## CuInS2 [Pnma]
r²SCAN results
distance to the next valence band: 0.00 eV

## huangite (CaAl6(SO4)4(OH)12)
r²SCAN+rVV10 results
distance to the next valence band: 0.00 eV